* CuLaOTe in No. 129, p-type carriers: r2SCAN + spin-orbit coupling maximum power factor divided by relaxation time at 300 K 4.1 ×10¹⁰ W/(m K² s), maximum power factor divided by relaxation time at 600 K 13 ×10¹⁰ W/(m K² s), maximum power factor divided by relaxation time at 900 K 24 ×10¹⁰ W/(m K² s)
* Si2SeS3 in Cm, electrons: HSE06 + spin-orbit coupling maximum power factor divided by relaxation time at 300 K 7.2 ×10¹⁰ W/(m K² s), maximum power factor divided by relaxation time at 600 K 18 ×10¹⁰ W/(m K² s), maximum power factor divided by relaxation time at 900 K 32 ×10¹⁰ W/(m K² s)
* Cu2AgPSe4 in No. 121, p-type carriers: r2SCAN + spin-orbit coupling (remark: The undoped crystal's own electrons and holes change the coefficient by 10 μV/K or more up to 10¹⁸ per cm³ at 600 K and up to 10¹⁹ at 900 K, and the second set's often at heavier doping and lower temperature too. Those values, of which some even have their sign reversed, hang on the gap, and on giving electrons and holes the same relaxation time. r2SCAN usually makes a gap too narrow. HSE06 gives these bands a gap of 1.22 eV) maximum power factor divided by relaxation time at 300 K 23 ×10¹⁰ W/(m K² s), maximum power factor divided by relaxation time at 600 K 56 ×10¹⁰ W/(m K² s), maximum power factor divided by relaxation time at 900 K 74 ×10¹⁰ W/(m K² s)
* Ca4NF5 in No. 71, conduction-band electrons: HSE06 + spin-orbit coupling maximum power factor divided by relaxation time at 300 K 3.0 ×10¹⁰ W/(m K² s), maximum power factor divided by relaxation time at 600 K 8.3 ×10¹⁰ W/(m K² s), maximum power factor divided by relaxation time at 900 K 15 ×10¹⁰ W/(m K² s)
* In4ZnP4S in No. 160, conduction-band electrons: r2SCAN + spin-orbit coupling peak τ-scaled power factor σS²/τ at 900 K under the constraint abs(S) ≥ 100 μV K⁻¹ 6.2 ×10¹⁰ W/(m K² s)
* Ge2As2Te5 in No. 164, p-type carriers: r2SCAN + spin-orbit coupling (remark: The undoped crystal's own electrons and holes change the coefficient by 10 μV/K or more up to 10¹⁸ per cm³ at 300 K, up to 10¹⁹ at 600 K and up to 10²⁰ at 900 K, and the second set's often at heavier doping and lower temperature too. Those values hang on the gap, and on giving electrons and holes the same relaxation time. r2SCAN usually makes a gap too narrow. HSE06 gives these bands a gap of 0.37 eV) maximum power factor divided by relaxation time at 300 K 33 ×10¹⁰ W/(m K² s), maximum power factor divided by relaxation time at 600 K 68 ×10¹⁰ W/(m K² s), maximum power factor divided by relaxation time at 900 K 80 ×10¹⁰ W/(m K² s)
* ZnBeGe2As4 in No. 82, p-type carriers: r2SCAN + spin-orbit coupling (remark: The undoped crystal's own electrons and holes change the coefficient by 10 μV/K or more up to 10¹⁸ per cm³ at 900 K, and the second set's often at heavier doping and lower temperature too. Those values hang on the gap, and on giving electrons and holes the same relaxation time. r2SCAN usually makes a gap too narrow. HSE06 gives these bands a gap of 1.20 eV) peak τ-scaled power factor σS²/τ at 300 K under the constraint abs(S) ≥ 100 μV K⁻¹ 6.8 ×10¹⁰ W/(m K² s), peak τ-scaled power factor σS²/τ at 600 K under the constraint abs(S) ≥ 100 μV K⁻¹ 29 ×10¹⁰ W/(m K² s)
* half-Heusler BiPdHo, conduction-band electrons: HSE06 maximum power factor divided by relaxation time at 300 K 24 ×10¹⁰ W/(m K² s), maximum power factor divided by relaxation time at 600 K 59 ×10¹⁰ W/(m K² s), maximum power factor divided by relaxation time at 900 K 99 ×10¹⁰ W/(m K² s)
* Ag5PO4Te in No. 129, p-type carriers: r2SCAN + spin-orbit coupling (remark: The undoped crystal's own electrons and holes change the coefficient by 10 μV/K or more up to 10¹⁹ per cm³ at 900 K, and the second set's often at heavier doping and lower temperature too. Those values hang on the gap, and on giving electrons and holes the same relaxation time. r2SCAN usually makes a gap too narrow. HSE06 gives these bands a gap of 1.37 eV) maximum power factor divided by relaxation time at 300 K 19 ×10¹⁰ W/(m K² s), maximum power factor divided by relaxation time at 600 K 53 ×10¹⁰ W/(m K² s), maximum power factor divided by relaxation time at 900 K 77 ×10¹⁰ W/(m K² s)
* AlSe (aluminum selenide) in No. 194, conduction-band electrons: HSE06 + spin-orbit coupling peak τ-scaled power factor σS²/τ at 300 K under the constraint abs(S) ≥ 100 μV K⁻¹ 12 ×10¹⁰ W/(m K² s)
* Rb2ZrF6 in P-3m1, holes: r2SCAN + spin-orbit coupling (remark: The holes are so heavy that they may hop rather than move in bands, which the calculation assumes) maximum power factor divided by relaxation time at 300 K 12 ×10¹⁰ W/(m K² s), maximum power factor divided by relaxation time at 600 K 13 ×10¹⁰ W/(m K² s), maximum power factor divided by relaxation time at 900 K 13 ×10¹⁰ W/(m K² s)
* AlNaSi2O6 jadeite, p-type carriers: HSE06 + spin-orbit coupling maximum power factor divided by relaxation time at 300 K 12 ×10¹⁰ W/(m K² s), maximum power factor divided by relaxation time at 600 K 21 ×10¹⁰ W/(m K² s), maximum power factor divided by relaxation time at 900 K 22 ×10¹⁰ W/(m K² s)
* CaMg2As2 (calcium magnesium arsenide) in No. 164, p-type carriers: HSE06 + spin-orbit coupling peak τ-scaled power factor σS²/τ at 300 K under the constraint abs(S) ≥ 100 μV K⁻¹ 3.8 ×10¹⁰ W/(m K² s), peak τ-scaled power factor σS²/τ at 600 K under the constraint abs(S) ≥ 100 μV K⁻¹ 15 ×10¹⁰ W/(m K² s)
* Zn3WN4 in Pmn21, holes: HSE06 + spin-orbit coupling maximum power factor divided by relaxation time at 300 K 7.8 ×10¹⁰ W/(m K² s), maximum power factor divided by relaxation time at 600 K 18 ×10¹⁰ W/(m K² s), maximum power factor divided by relaxation time at 900 K 27 ×10¹⁰ W/(m K² s)
* Pb4TiO6 (lead titanium oxide) in No. 9, p-type carriers: HSE06 + spin-orbit coupling maximum power factor divided by relaxation time at 300 K 12 ×10¹⁰ W/(m K² s)
* La2SiO4CN2 in No. 14, conduction-band electrons: r2SCAN + spin-orbit coupling (remark: The electrons are so heavy that they may hop rather than move in bands, which the calculation assumes) maximum power factor divided by relaxation time at 300 K 2.3 ×10¹⁰ W/(m K² s), maximum power factor divided by relaxation time at 600 K 1.9 ×10¹⁰ W/(m K² s), maximum power factor divided by relaxation time at 900 K 1.5 ×10¹⁰ W/(m K² s)
* Sb2S3 in No. 166, conduction-band electrons: r2SCAN + spin-orbit coupling (remark: The undoped crystal's own electrons and holes change the coefficient by 10 μV/K or more up to 10¹⁸ per cm³ at 600 K and up to 10¹⁹ at 900 K, and the second set's often at heavier doping and lower temperature too. Those values hang on the gap, and on giving electrons and holes the same relaxation time. r2SCAN usually makes a gap too narrow. HSE06 gives these bands a gap of 0.70 eV) peak τ-scaled power factor σS²/τ at 900 K under the constraint abs(S) ≥ 100 μV K⁻¹ 15 ×10¹⁰ W/(m K² s)
* RbPO3 in No. 14, conduction-band electrons: r2SCAN + spin-orbit coupling maximum power factor divided by relaxation time at 300 K 2.9 ×10¹⁰ W/(m K² s), maximum power factor divided by relaxation time at 600 K 8.3 ×10¹⁰ W/(m K² s), maximum power factor divided by relaxation time at 900 K 15 ×10¹⁰ W/(m K² s)
* HgTl2SiSe4 in No. 121, conduction-band electrons: r2SCAN + spin-orbit coupling (remark: The undoped crystal's own electrons and holes change the coefficient by 10 μV/K or more up to 10¹⁸ per cm³ at 900 K, and the second set's often at heavier doping and lower temperature too. Those values hang on the gap, and on giving electrons and holes the same relaxation time. r2SCAN usually makes a gap too narrow. HSE06 gives these bands a gap of 1.10 eV) maximum power factor divided by relaxation time at 300 K 5.0 ×10¹⁰ W/(m K² s), maximum power factor divided by relaxation time at 600 K 16 ×10¹⁰ W/(m K² s), maximum power factor divided by relaxation time at 900 K 28 ×10¹⁰ W/(m K² s)
* Cs3GeF7 in No. 127, p-type carriers: HSE06 + spin-orbit coupling maximum power factor divided by relaxation time at 300 K 35 ×10¹⁰ W/(m K² s), maximum power factor divided by relaxation time at 600 K 45 ×10¹⁰ W/(m K² s), maximum power factor divided by relaxation time at 900 K 46 ×10¹⁰ W/(m K² s)
* PbCl2-type ThS2 in No. 62, p-type carriers: r2SCAN + spin-orbit coupling peak τ-scaled power factor σS²/τ at 300 K under the constraint abs(S) ≥ 100 μV K⁻¹ 10 ×10¹⁰ W/(m K² s)
* BaGeTeO6 in No. 163, conduction-band electrons: HSE06 + spin-orbit coupling maximum power factor divided by relaxation time at 300 K 2.8 ×10¹⁰ W/(m K² s), maximum power factor divided by relaxation time at 600 K 8.1 ×10¹⁰ W/(m K² s), maximum power factor divided by relaxation time at 900 K 14 ×10¹⁰ W/(m K² s)
* InBa2O3Cl in No. 129, conduction-band electrons: r2SCAN + spin-orbit coupling maximum power factor divided by relaxation time at 300 K 2.8 ×10¹⁰ W/(m K² s), maximum power factor divided by relaxation time at 600 K 8.9 ×10¹⁰ W/(m K² s), maximum power factor divided by relaxation time at 900 K 17 ×10¹⁰ W/(m K² s)
* beta-SeO2, conduction-band electrons: r2SCAN + spin-orbit coupling maximum power factor divided by relaxation time at 300 K 16 ×10¹⁰ W/(m K² s), maximum power factor divided by relaxation time at 600 K 36 ×10¹⁰ W/(m K² s), maximum power factor divided by relaxation time at 900 K 46 ×10¹⁰ W/(m K² s)